DFT results

Crystal; Space group; System; Theory; Remark; Absolute Seebeck coefficient S(T = 600 K) at doping level N = 1e+18 cm⁻³ [μV/K]; Absolute Seebeck coefficient S(T = 600 K) at doping level N = 1e+19 cm⁻³ [μV/K]; Absolute Seebeck coefficient S(T = 600 K) at doping level N = 1e+20 cm⁻³ [μV/K]; Absolute Seebeck coefficient S(T = 600 K) at doping level N = 1e+21 cm⁻³ [μV/K]
DyCuGe; P63mc, hexagonal; n-type carriers; r2SCAN with spin–orbit coupling; The undoped crystal's own electrons and holes change the coefficient by 10 μV/K or more up to 10²¹ per cm³ at 300 K, up to 10²¹ at 600 K and up to 10²¹ at 900 K, and the second set's often at heavier doping and lower temperature too. Those values hang on the overlap, and on giving electrons and holes the same relaxation time. r2SCAN can close a real gap. In the DFT code and without spin-orbit coupling, HSE06 gives these bands no gap; -27; -27; -28; -31
TiSnO4; Cmmm, orthorhombic; hole carriers; HSE06 with spin–orbit coupling; -; 650; 452; 259; 101
Fe2P-type Pd2Si; -; hole carriers; r2SCAN with spin–orbit coupling; The undoped crystal's own electrons and holes change the coefficient by 10 μV/K or more up to 10²¹ per cm³ at 300 K, up to 10²¹ at 600 K and up to 10²¹ at 900 K, and the second set's often at heavier doping and lower temperature too. Those values hang on the overlap, and on giving electrons and holes the same relaxation time. HSE06 gives these bands no gap; 11; 11; 11; 10
YAgSe2; P212121, orthorhombic; hole carriers; r2SCAN with spin–orbit coupling; -; 521; 325; 147; 67